a dielectric-dependent hybrid+SOC predicts that the junction between KNbO3 and LaScO3, (001) orientation, at the in-plane lattice constant of KTaO3 has a valence-band offset (KNbO3 minus LaScO3) of 0.0604 eV, a computed energy gap of KNbO3 of 2.90 eV and a computed energy gap of LaScO3 of 6.20 eV.
a dielectric-dependent hybrid+SOC predicts that β-Al0.75In0.5Ga0.75O3/β-Al0.5In0.25Ga1.25O3 on β-Al0.5In0.25Ga1.25O3(010) (remark: this method failed a lab check: barrier for holes) has a valence-band offset (β-Al0.75In0.5Ga0.75O3 minus β-Al0.5In0.25Ga1.25O3) of -0.061 eV.
a dielectric-dependent hybrid+SOC gives the junction between AgTaO3 and BaSnO3, (001) orientation, at the in-plane lattice constant of NdScO3 a valence-band offset (AgTaO3 minus BaSnO3) of 1.072 eV, a computed energy gap of AgTaO3 of 3.193 eV and a computed energy gap of BaSnO3 of 3.632 eV.
HSE06+SOC gives the junction between Al0.1875Ga0.8125N and In0.1875Al0.5Ga0.3125N, (0001) orientation, at the in-plane lattice constant of Al0.1875Ga0.8125N (remark: this method failed a lab check: barrier for holes) a valence-band offset (Al0.1875Ga0.8125N minus In0.1875Al0.5Ga0.3125N) of -0.0290 eV.